First-principles data

According to r²SCAN+rVV10, a (010)-oriented surface of orthorhombic Cl$_5$PuRb$_2$ (Pnma, orthorhombic) (Rb termination above Cl, from the bulk band edges) has a surface electron affinity of 3.5 eV.
At the r2SCAN level, orthorhombic Pd$_3$SbSr (Imma, orthorhombic) shows a mean Bader charge (Sr) of 1.47 e, a mean Bader charge (Pd) of -0.51 e and a mean Bader charge (Sb) of 0.07 e.
According to r2SCAN, hexagonal AlCrPt (P6$_3$/mmc, hexagonal) (remark: not the ground state) has a net magnetic moment of 1.2 μB/atom.
According to r²SCAN+D3(BJ), a neutral Se-on-S antisite (site 4 of 6) in TaMoS3Se (P3m1) (36-atom cell) has a mean outward shift of the defect site's first shell of neighbours of 0.042 Å and a largest shift of a host atom of 0.045 Å.
At the r²SCAN+rVV10 level, monoclinic Cu$_2$HgSe$_2$SnTe$_2$ (C2, monoclinic) shows a volume of 27 Å³/atom.
According to r²SCAN+U, trigonal Cl$_9$Mg$_2$PuRb$_3$ (P-3m1, trigonal) has a magnetisation of 0.16 T.
At the r²SCAN+U level, perovskite F$_3$KV shows a largest spin moment within a sphere of 2.26 μB.
At the r²SCAN+rVV10 level, 1L-ZrS$_3$/RuO$_2$(110) shows a unrelaxed work of separation of 0.350 J/m², a spacing of 2.43 Å, a work function of the contact of 5.44 eV and a change of vacuum level on adding the sheet of -0.0293 eV.
According to r²SCAN+rVV10, cubic GaAs(111)B on a tetragonal Ba$_2$ZnN$_2$(101) substrate, lattice match 4 has a work of separation of 1.62 J/m², a shortest distance across of 1.86 Å and an interface dipole of 3.79 eV.
According to r2SCAN, cubic AlMnPtTi (F-43m, cubic) (remark: without LO-TO splitting) has a highest zone-center phonon frequency of 327 cm-1.
At the r²SCAN+rVV10 with HSE06 band edges level, O on P's site in In7AlP8 (F-43m) (site 16e at 0.88 0.88 0.88, in the growth that favours it most) shows a formation energy with Fermi level in mid gap of 3.08 eV.
According to HSE12s, tetragonal Ag$_2$Au$_4$La (I4/mmm, tetragonal) has a volume of 21 Å³/atom.
According to r2SCAN, monoclinic C$_4$Ti$_2$VW (P2/m, monoclinic) has a logarithmic mean energy of the phonons that couple in r2SCAN of 29.7 meV, a London penetration depth without defects in r2SCAN of 52 nm, a coherence length without defects in r2SCAN of 52 nm, a spread of the superconducting gap over the Fermi surface in r2SCAN of 56 %, a product of λ and the phonons' mean square energy in r2SCAN of 1292 meV² and a depairing current density without defects of 72 MA/cm².
According to HSE06 + SOC, holes in SrTe2F10 (C2/c) has a Seebeck coefficient at 900 K (doping 1e+18 per cm³) of 818 μV/K, a Seebeck coefficient at 900 K (doping 1e+19 per cm³) of 620 μV/K, a Seebeck coefficient at 900 K (doping 1e+20 per cm³) of 421 μV/K and a Seebeck coefficient at 900 K (doping 1e+21 per cm³) of 223 μV/K.
At the r2SCAN level, orthorhombic BaP$_{10}$ (Cmc2$_1$, orthorhombic) (remark: signs depend on the cell's orientation) shows a piezoelectric stress coefficient (e15) of -0.18 C/m², a piezoelectric stress coefficient (e24) of -0.19 C/m², a piezoelectric stress coefficient (e31) of 0.03 C/m², a piezoelectric stress coefficient (e32) of -0.22 C/m² and a piezoelectric stress coefficient (e33) of -0.14 C/m².
At the PBEsol level, a Ga$_{Pt}$ center in orthorhombic PtSrZn (Pnma, orthorhombic) (1/8 substitution) shows a substitution energy of 1.3 eV.